DFT results

* hexagonal Ta₂TeSe₃ (P6₃/mmc, hexagonal): r2SCAN conventional cell volume 596.4 Å³, number of formula units Z 4
* AuGeSb (P213): PBEsol conventional cell volume (12 atoms) 261.5 Å³